Within HSE06, cubic TiCrNiAl (F$\bar{4}$3m, #216) ([001] axis strained uniaxially by +1.2%) is found to have a net spin moment of 1.25 μB/atom. monoclinic NaGeTcO$_{5}$ (C2/c, #15) was studied in r²SCAN, where its net spin moment equals 0.00 μB/atom. Within r²SCAN, tetragonal Ti$_{2}$IrAu (P4/mmm, #123) is found to have a net spin moment of 0.00 μB/atom. trigonal Sr$_{3}$Al$_{2}$HfO$_{9}$ (P$\bar{3}$m1, #164) was studied in r²SCAN, where its net spin moment equals 0.13 μB/atom. Within PBEsol+SOC, CdCoAl4O8 (F-43m) is found to have a net spin moment of 0.21 μB/atom. Ba3NiIr2O9 (P63/mmc) was studied in r²SCAN, where its net spin moment equals 0.40 μB/atom. Within r²SCAN+rVV10, cubic Ag$_{3}$ZrTe$_{4}$ (P$\bar{4}$3m, #215) is found to have a net spin moment of 0.00 μB/atom. Within HSE06, the hexagonal cobalt (0001) surface (P6/mmm, #191) (3.2 Å thick film) (remark: doubtful: the cells may be in different spin or electronic states, so their differences needn't come from the stated change) is found to have a net spin moment of 1.94 μB/atom. triclinic K$_{2}$SnTe$_{3}$ (P$\bar{1}$, #2) was studied in HSE06, where its net spin moment equals 0.00 μB/atom. orthorhombic Lu$_{2}$TiO$_{5}$ (Cmcm, #63) was studied in r²SCAN+rVV10, where its net spin moment equals 0.00 μB/atom. BaSr2Au (R-3m) was studied in r²SCAN, where its net spin moment equals 0.00 μB/atom. triclinic YIF$_{8}$ (P1, #1) was studied in r²SCAN+rVV10, where its net spin moment equals 0.00 μB/atom.